DFT results

Q: What does r²SCAN give for a neutral O vacancy in Ba5Ta4O15 [P-3m1]?
A: The net moment change per monovacancy (ΔM_vac) is 0.00 μ_B.

Q: What does r²SCAN give for a neutral N vacancy in Al8C3N4 [R3m]?
A: The net moment change per monovacancy (ΔM_vac) is 0.00 μ_B.

Q: What does r²SCAN give for a neutral O vacancy defect in rhombohedral CeIn7(BO3)8 [R-3, #148]?
A: The net moment change per monovacancy (ΔM_vac) is 0.00 μ_B.

Q: What does PBEsol give for a neutral N vacancy defect in tetragonal La3Ni2Si2N3 [I4/mmm, #139]?
A: The net moment change per monovacancy (ΔM_vac) is 1 μ_B.